According to r2SCAN, Sr4SiI3Br (C2/m) has a total magnetic moment per formula unit of 0.00 μB.
At the r2SCAN level, rhombohedral Pd₂Tc₂Li (R3̄m, No. 166) shows a magnetic moment per formula unit of 0.00 μB.